Crystal	Space group	Case	Method	Result
ZnBr2	I41/acd	Se on Br's site, site 32g at 0.01 -0.0 0.88	r2SCAN+rVV10 with HSE06 band edges	unpaired electrons (charge +1) 0.00; unpaired electrons (charge 0) 1; unpaired electrons (charge -1) 0.00
In2W3O12	Pbcn	neutral O vacancy, site 8d at 0.14 0.08 0.9, O-rich	r2SCAN	unrelaxed formation energy 5.54 eV; change of net moment 0.0 μB
GaSb₄Sr₄	P4₂/nmc, #137	-	r2SCAN+rVV10	field gradient Vzz (Sr) -1.83 ×10²¹ V/m²; field gradient's asymmetry (Sr) 0.37; quadrupole coupling size (Sr) 13.5 MHz; highest NQR line (Sr) 2.23 MHz; field gradient Vzz (Ga) 0.60 ×10²¹ V/m²; field gradient's asymmetry (Ga) 0.00
cubic HfN (100) deposited on cubic TiW (100) [bcc (100)]	-	-	r2SCAN+rVV10	work of separation 5.03 J/m²; shortest distance across 2.16 Å; contact potential -1.67 eV